Calculated properties

Q: What does r2SCAN+rVV10 give for Bi₂RhLa (space group C2/c, #15)?
A: The theoretical band gap including spin-orbit coupling is 0.00 eV.

Task: estimate the BEEF-vdW result for LaSc3 (space group Cmmm).
Answer: atomic volume 27 Å³/atom

Task: estimate the r²SCAN result for ZnCu₂Ca₃ (space group P4/mmm, #123).
Answer: electric field gradient (EFG) V_zz at copper nuclei -0.68 ×10²¹ V/m², EFG asymmetry (Cu) 0.00, magnitude of C_Q(Cu) 3.63 MHz and highest pure quadrupole resonance frequency of copper 1.81 MHz

Q: What does r²SCAN give for Ti₂S₃ (space group C2/m, #12)?
A: The ρλ figure of merit along the worst transport axis is 28.0 ×10⁻¹⁶ Ω m².

Task: estimate the r2SCAN+rVV10 result for Ge and Pd on each other's sites in PdGeS3 (space group C2/m) (charge: 0).
Answer: formation energy of a pair of neighbouring anti-site defects 2.84 eV

Task: estimate the r²SCAN result for Ag₂CeK₂S₄ (space group C2/m, #12) (-4.5% axial strain in the [001] direction).
Answer: theoretical band gap 0.5 eV

Q: What does r2SCAN + spin-orbit coupling give for PdNiCo₂N (space group P4/mmm, #123)?
A: The spin magnetisation is 0.98 T.

Task: estimate the HLE17 result for GaAl4PAs4 (space group R3m) (on the lattice of InAl4PAs4).
Answer: hole eff. mass (directional harmonic avg.) 0.250 m_0

Task: estimate the r²SCAN result for RhMgDy₄ (space group F4̄3m, #216).
Answer: Dy 5d PDOS at E_F (states/eV/Dy atom) 1.01 and Rh 4d PDOS at E_F (states/eV/Rh atom) 0.18

Task: estimate the r²SCAN result for PdZrHg (space group P4/nmm, #129).
Answer: atomic volume 20 Å³/atom

Task: estimate the r²SCAN result for AlInAuCa (space group C2/m, #12).
Answer: magnitude of C_Q(In) 116 MHz, highest pure quadrupole resonance frequency of indium 18.4 MHz, electric field gradient (EFG) V_zz at aluminum nuclei 1.12 ×10²¹ V/m², EFG asymmetry (Al) 0.08, magnitude of C_Q(Al) 3.96 MHz and highest pure quadrupole resonance frequency of aluminum 1.19 MHz

Task: estimate the r²SCAN result for Ga₂BeS₄ (space group I4̄, #82).
Answer: per-atom electron population of the occupied Ga(4s) states 0.9, barycentre of the filled part of the Ga 4s band referenced to the valence band edge E_v -7.23 eV, per-atom electron population of the occupied Ga(4p) states 1.6, per-atom electron population of the occupied S(3p) states 4.5 and barycentre of the filled part of the S 3p band referenced to the valence band edge E_v -2.46 eV

Task: estimate the r²SCAN result for Ca2CrN2 (space group C2/m).
Answer: magnetic ordering temperature in the mean-field approximation 403 K, spin wave (SW) bandwidth W_SW 161 meV and maximum spin-wave velocity 45 km/s

Task: estimate the PBEsol+DMFT result for Co₆PtMo (space group P4/mmm, #123).
Answer: largest long-lived d-shell local moment in the paramagnetic state 0.654 μ_B, largest instantaneous d-shell magnetic moment 1.762 μ_B and quasiparticle mass enhancement 1/Z 1.741

Q: What does HSE06 give for nitrogen incorporated on the oxygen sublattice (N_O) in PdZnSr₂O₅ (space group Cmc2₁, #36) (crystallographic site 4a located at 0, 0.27, 0.03)?
A: The trap level E_t − E_v (0/-1) is 1.54 eV and the trap depth E_c − E_t (0/-1) is 0.38 eV.

Task: estimate the HSE06 result for the magnesium-oxygen pair (Mg_Ga–O_P) in GaP (remark: shallow levels aren't counted).
Answer: highest stable charge state 0 e and min. stable charge state -2 e

Task: estimate the r²SCAN result for Bi₂SrBaNa₂ (space group P4̄m2, #115).
Answer: electron effective mass m* 0.16 m_0

Task: estimate the r2SCAN+rVV10 result for Ta₅B₆(010) deposited on GaSb(110).
Answer: shortest distance across the interface 2.04 Å

Task: estimate the r²SCAN result for InZr₄SiC₂ (space group P6̄m2, #187).
Answer: real dielectric function ε_1(633 nm) 0.56 and imaginary part of the relative permittivity at 633 nm 18

Task: estimate the HSE06 result for the phosphorus-vacancy pair (P_Te–V_Te) in ZnTe (remark: the host may rearrange around P_Te–v_Te(-1); P_Te–v_Te can rearrange into a lower defect; v_Te can rearrange into a lower defect).
Answer: E_b for P_Te⁻¹ + V_Te⁰ → (P_Te–V_Te)⁻¹ (isolated defects minus complex) 0.22 eV

Q: What does r²SCAN give for Pu₂LuO₆ (space group Immm, #71)?
A: The Pu magnetic moment is 3.31 μ_B.

Q: What does r2SCAN+rVV10 give for C10H12Br10S8 (space group P-1)?
A: The elastic modulus c44 is 4.0 GPa, the elastic modulus c55 is 6.3 GPa, the elastic modulus c66 is 9.2 GPa, the elastic modulus c14 is 1.1 GPa, the elastic modulus c15 is -0.5 GPa and the elastic modulus c16 is -7.0 GPa.

Task: estimate the HSE06 result for Al in place of Si at the interface of TiSi(101) on Si(001) (1.69×10¹⁴ per cm²) (remark: an idealized interface; the same calculation in r2SCAN failed its lab check).
Answer: energy change on moving the impurity from bulk silicon to the interface -1.43 eV, segregation energy E_seg from the TiSi interior -1.01 eV, partition energy ΔE_part (TiSi − Si) -0.41 eV and electron Schottky barrier height shift, doped minus undoped 0.10 eV

Q: What does PBEsol+DMFT at 600 K with a fixed double counting give for Fe₄Hf₄Ge₃Si₄ (space group I4/mmm, #139) (double counting: fixed, kelvin: 600)?
A: The magnetic-ion contribution to the states at the poorer edge of the DMFT gap (0 if there is no gap or a wide band sets it) is 0.00 %.

Task: estimate the HSE06 + spin-orbit coupling result for positive charge carriers (holes) in Mg₃SrSi₂ (space group C2/m, #12).
Answer: thermoelectric power at 600 K and a carrier density of 1e+18 cm⁻³ 25 μV K⁻¹, thermoelectric power at 600 K and a carrier density of 1e+19 cm⁻³ 25 μV K⁻¹, thermoelectric power at 600 K and a carrier density of 1e+20 cm⁻³ 24 μV K⁻¹ and thermoelectric power at 600 K and a carrier density of 1e+21 cm⁻³ 13 μV K⁻¹

Task: estimate the r²SCAN result for Zn₃CuSr₃ (space group C2/m, #12).
Answer: per-atom electron population of the occupied Cu(3d) states 9.9, centroid of the occupied Cu 3d PDOS (E_F = 0) -2.99 eV, per-atom electron population of the occupied Zn(3d) states 10 and centroid of the occupied Zn 3d PDOS (E_F = 0) -7.35 eV

Q: What does HSE06 give for V₃CeCs₂F₁₂ (space group R3̄m, #166)?
A: The maximum absolute local magnetic moment on V (atomic-sphere integration) is 2.02 μ_B and the maximum absolute local magnetic moment on Ce (atomic-sphere integration) is 0.94 μ_B.

Q: What does r2SCAN+rVV10 give for Sb₂Te(0001) deposited on CuMnAs(100)?
A: The ideal work of separation is 0.884 J m⁻², the shortest distance across the interface is 2.58 Å and the work function difference (film minus the substrate) is -0.0236 eV.

Q: What does r²SCAN give for Ba2C3 (space group C2/m)?
A: The density is 4.96 g/cc, the E_hull (compound itself excluded from the hull) is 37 meV/atom and the energy of cohesion is 5.48 eV/atom.

Q: What does MACE-MPA-0 (machine-learned potential) give for CdK₂RbCsAs₂ (space group R3m, #160)?
A: The Hill shear modulus is 5.16 GPa, the polycrystalline Young's modulus (Hill) is 13.62 GPa, the C11 is 20.57 GPa, the C12 is 7.23 GPa, the C13 is 8.91 GPa and the C33 is 22.35 GPa.

Task: estimate the r2SCAN and HSE06 result for CuB₂S₄O₁₆ (space group P1̄, #2).
Answer: frequency ω of the strongest infrared-active mode 1012 cm-1, integrated molar absorption coefficient of the strongest IR band 4066 km/mol, total integrated IR intensity 18215 km/mol and highest polar LO phonon frequency 1421 cm-1

Task: estimate the r²SCAN result for ZrHfP₂ (space group P3̄m1, #164).
Answer: theoretical band gap including spin-orbit coupling 0.00 eV